First-principles data

1. UZrIr6 (P4/mmm): DFT (r2SCAN) shear modulus 163 GPa, Young's modulus 412 GPa
2. ZrNb4Mo (C2/m): DFT (r2SCAN) interband ε2 (3 eV) 19, interband ε2 (5 eV) 16
3. BiSc4N3 (P63/mmc): hybrid DFT (HSE06) calculated band gap 0.0 eV
4. GdScV2O8 (I-4m2): DFT (r2SCAN) site moments (Gd) 6.85 μB